DFT (r2SCAN) gives Sr3V2S8 in R-3m, No. 166 a hole mass (in the ab plane) of 0.45 m_e.

r²SCAN+rVV10 predicts that Co3AsP in P21/m, No. 11 has a volume of 13 Å³ per atom.

r²SCAN+rVV10 predicts that RhV2Te6 in C2/m has a plasma frequency of 1.88 eV, a rms Fermi velocity of 3.96 ×10⁵ m/s, a resistivity times mean free path of 60.0 ×10⁻¹⁶ Ω m², a lowest plasma frequency of 0.89 eV, a highest plasma frequency of 2.66 eV and a resistivity times mean free path along best axis of 33.0 ×10⁻¹⁶ Ω m².

DFT (r2SCAN) predicts that In3Ga2AlSb6 in P-4m2, No. 115 has an electron effective mass of 0.02 electron masses.